Calculated properties

Calculations on RuRh4Ti5 in P4/mmm with r2SCAN meta-GGA yield a volume of the conventional unit cell (10 atoms) of 146.7 Å³ and a volume per atom of 14.67 Å³.
With r2SCAN+rVV10, we obtain for WPdNi4 in F-43m, No. 216 a unit cell volume of 279.7 Å³ and a number of formula units Z of 4.
With r2SCAN meta-GGA, we obtain for InGaAl4P6 in P3m1, No. 156 a volume of the conventional unit cell (Z = 1) of 255.8 Å³.
Calculations on AcRu2B2 in Fddd, No. 70 with r2SCAN meta-GGA yield a cell volume V (Z = 8) of 629.2 Å³.
With DFT (PBE), we obtain for IrCo2NiSi8 in R3m, No. 160 a volume of the unit cell (hexagonal axes) of 490.3 Å³, a number of formula units Z of 3 and a volume per atom of 13.62 Å³.
With r2SCAN+U, we obtain for CsNb2W6O24(NO2) in R3, No. 146 a cell volume V (hexagonal axes) of 1666 Å³, a number of formula units Z of 3 and a volume per atom of 15.43 Å³.
With vdW-DF3-opt1, we obtain for MgScRu in P-62m a volume of the conventional unit cell of 156.7 Å³ and a number of formula units Z of 3.
With r2SCAN meta-GGA, we obtain for palladium diarsenide in C2/c, No. 15 a cell volume (12 atoms) of 239.0 Å³ and a volume per atom of 19.92 Å³.